Simulation summary

Calculations on the cesium scandium neptunium telluride Cs3ScNp2Te6 (C2/m) with r2SCAN+rVV10 yield a volume of the conventional unit cell of 940.6 Å³ and a number of atoms in the cell of 24.
With PBE, we obtain for Au7Ag intermetallic (Pmmm) a cell volume V (Z = 1) of 142.7 Å³.